{"compound": "calcium fluoride", "space_group": "Fm-3m", "system": "vacancy–hydrogen defect pair (V_Ca–H_i)", "method": "HSE06 hybrid DFT", "remark": "the host may rearrange around v_Ca–H_i(+1)", "transition level above valence band (+1/0) [eV]": 1.17, "transition level below conduction band (+1/0) [eV]": 8.28}
{"compound": "wurtzite GaN", "space_group": "P63mc", "system": "Sc on Ga's site next to Zn on Ga's site", "method": "HSE06 hybrid DFT", "transition level above valence band (0/-1) [eV]": 0.34, "transition level below conduction band (0/-1) [eV]": 2.86}
{"compound": "M-type holmium tantalate", "system": "holmium self-interstitial (Ho_i)", "method": "HSE06 hybrid DFT", "remark": "4f levels left out", "transition level above valence band (+3/+2) [eV]": 3.81, "transition level below conduction band (+3/+2) [eV]": 1.91, "transition level above valence band (+2/+1) [eV]": 4.17, "transition level below conduction band (+2/+1) [eV]": 1.55}
{"compound": "amorphous Si3N4", "system": "interstitial Au, mean over sites", "method": "r2SCAN meta-GGA", "remark": "the same calculation in HSE06 failed its lab check in oxides; a learned potential made the glass", "transition level above valence band (+2/+1) [eV]": -0.47, "transition level above valence band (+1/0) [eV]": 1.84, "transition level above valence band (0/-1) [eV]": 1.38, "transition level above valence band (+1/-1) [eV]": 1.61}
{"compound": "Sr2MgSb2", "space_group": "Cmc2_1", "system": "oxygen substituting for antimony (O_Sb), Wyckoff position 4a (0, 0.17, 0.74)", "method": "r2SCAN+rVV10 with HSE06 band edges", "transition level above valence band (+1/0) [eV]": 0.98, "transition level below conduction band (+1/0) [eV]": 0.39, "transition level above valence band (0/-1) [eV]": 1.29, "transition level below conduction band (0/-1) [eV]": 0.07}
{"compound": "Cd3SeS2", "space_group": "Fdd2", "system": "selenium on the cadmium site (Se_Cd), site multiplicity 16, Wyckoff letter b, coordinates 0.01, 0.08, 0.5", "method": "DD-RSH-CAM", "transition level above valence band (+2/+1) [eV]": 0.64, "transition level below conduction band (+2/+1) [eV]": 1.78, "transition level above valence band (+1/0) [eV]": 0.92, "transition level below conduction band (+1/0) [eV]": 1.51, "transition level above valence band (0/-1) [eV]": 2.22, "transition level below conduction band (0/-1) [eV]": 0.21}
{"compound": "ordered PbZr0.25Ti0.75O3", "space_group": "I4mm", "system": "aluminum substituting for titanium (Al_Ti), site multiplicity 4, Wyckoff letter b, coordinates 0, 0.5, 0.27", "method": "r2SCAN with HSE06 band edges", "remark": "further charges may be stable", "transition level above valence band (0/-1) [eV]": 0.27, "transition level below conduction band (0/-1) [eV]": 3.06}
{"compound": "AgGaTeSe", "space_group": "Cc", "system": "nitrogen substituting for selenium (N_Se)", "method": "HSE06 hybrid DFT", "transition level above valence band (0/-1) [eV]": 0.03, "transition level below conduction band (0/-1) [eV]": 1.26}
{"compound": "aluminum nitride", "system": "carbon–hydrogen defect pair (C_N–H_i)", "method": "r2SCAN meta-GGA", "remark": "C_N–H_i(+4) may not be converged", "transition level above valence band (+4/+1) [eV]": -0.56}
{"compound": "ordered In0.25Al0.75As", "space_group": "P-43m", "system": "arsenic on the aluminum site (As_Al)", "method": "r2SCAN with HSE06 band edges", "transition level above valence band (+2/+1) [eV]": 0.49, "transition level below conduction band (+2/+1) [eV]": 1.69, "transition level above valence band (+1/0) [eV]": 0.95, "transition level below conduction band (+1/0) [eV]": 1.22, "transition level above valence band (0/-1) [eV]": 2.04, "transition level below conduction band (0/-1) [eV]": 0.14}
{"compound": "baddeleyite-type hafnium oxide", "system": "yttrium–copper defect pair (Y_Hf–Cu_i)", "method": "HSE06 hybrid DFT", "transition level above valence band (+2/+1) [eV]": 0.86, "transition level below conduction band (+2/+1) [eV]": 4.82, "transition level above valence band (+1/0) [eV]": 2.68, "transition level below conduction band (+1/0) [eV]": 3.01, "transition level above valence band (0/-2) [eV]": 5.02, "transition level below conduction band (0/-2) [eV]": 0.66}
{"compound": "BaMg5Bi4", "space_group": "P-3m1", "system": "hydrogen interstitial defect (H_i)", "method": "r2SCAN+rVV10 with HSE06 band edges", "transition level above valence band (+1/-1) [eV]": 0.39, "transition level below conduction band (+1/-1) [eV]": 0.20}